DFT results

Calculations on Nb₉O₂₅As (space group C2) with hybrid DFT (HSE06) yield a computed energy gap of 3.73 eV.
With r2SCAN+rVV10, we obtain for cubic CuAu₃ (100)/cubic Y₃Al₅O₁₂ (100) (remark: this method failed a lab check: work of separation) a work of separation W_sep of 1.38 J m-2.
Calculations on SnNiBr₆ (space group P3̄1c) with r2SCAN+U+rVV10 yield a Ni 3d electron count per atom (filled states) of 8.3, an occupied Ni 3d band centre relative to the VBM of -3.25 eV, a Sn 5s electron count per atom (filled states) of 1.2, an occupied Sn 5s band centre relative to the VBM of -7.52 eV, a Sn 5p electron count per atom (filled states) of 1.9 and a Br 4p electron count per atom (filled states) of 5.3.
With DFT (PBEsol), we obtain for CuPdBa₂ (space group R3m) a Θ_D (elastic) of 121.1 K.
Calculations on SnPb₂SrO (space group P4/mmm) with MACE-MPA-0 (machine-learned potential) (remark: without LO-TO splitting) yield a highest phonon wavenumber at q = 0 (without LO–TO splitting) of 305 cm-1.
With HSE06 + SOC, we obtain for free holes in InLaTeO₆ (space group P3̄1c) (remark: The holes are so heavy that they may hop rather than move in bands, which the calculation assumes) a Seebeck coefficient S at T = 900 K and doping concentration 1e+18 cm⁻³ of 883 μV K⁻¹, a Seebeck coefficient S at T = 900 K and doping concentration 1e+19 cm⁻³ of 685 μV K⁻¹, a Seebeck coefficient S at T = 900 K and doping concentration 1e+20 cm⁻³ of 486 μV K⁻¹ and a Seebeck coefficient S at T = 900 K and doping concentration 1e+21 cm⁻³ of 288 μV K⁻¹.
With HSE06+BSE, we obtain for ordered AlTeCl₀.₅Br₀.₅ (space group Cm) a binding energy of the first direct exciton of 0.921 eV.
With DFT (r2SCAN), we obtain for perovskite SrTaO2N (space group I4/mcm) a zz component of the Sr electric-field-gradient tensor in its principal axis system of 0.161 ×10²¹ V/m², a η of the EFG at Sr of 0.00, a Sr quadrupolar coupling constant C_Q (absolute value) of 1.18 MHz, a highest nuclear quadrupole resonance frequency of strontium of 0.197 MHz, a zz component of the Ta electric-field-gradient tensor in its principal axis system of -38.3 ×10²¹ V/m² and a η of the EFG at Ta of 0.00.
Calculations on Zn₃NiSr₄ (space group Pm) with DFT (r2SCAN) yield a heat of formation of -0.15 eV/atom.
Calculations on cubic Al (100)/orthorhombic BaMgF₄ (010) with r2SCAN+rVV10 yield a shortest interatomic distance across the interface of 2.07 angstrom and a dipole-induced potential shift at the interface of 1.33 eV.
Calculations on Mg3SbP (space group C2/m) with HSE06+D3 yield a cell volume per atom of 23.6 Å3/atom.
Calculations on a (112̄2) slab of δ-TiU₂ with DFT (r2SCAN) yield a surface energy of 2.12 J m-2.
Calculations on ordered Cs₀.₆Li₀.₄I (space group Imm2) with r2SCAN + SOC yield a SOC-induced valence-band spin splitting of 0.00 meV and a spin-splitting energy ΔE (CB) of 0.00 meV.
With r2SCAN+rVV10, we obtain for a (112) slab of BiSr₂ (space group I4/mmm) an E_vac − E_F of 2.87 eV.
Calculations on lanthanum oxide (La₂O₃) (space group R3̄c) with DFT (r2SCAN) yield an elastic stiffness C11 of 212 GPa, an elastic stiffness C12 of 121 GPa, an elastic stiffness C13 of 69.9 GPa, an elastic stiffness C33 of 105 GPa, an elastic stiffness C44 of 39.4 GPa and an elastic stiffness C14 of 3.8 GPa.
Calculations on VPd₂Te₄ (space group C2/m) with DFT (r2SCAN) yield a plasma energy ħω_p of 3.12 eV, an rms Fermi velocity ⟨v_F²⟩^(1/2) of 4.00 ×10⁵ m/s, a figure of merit ρ_0λ of 22.0 ×10⁻¹⁶ Ω m², a minimum plasma frequency of 2.40 eV, an ω_p,max of 3.75 eV and a ρλ product along the best axis of 16.2 ×10⁻¹⁶ Ω m².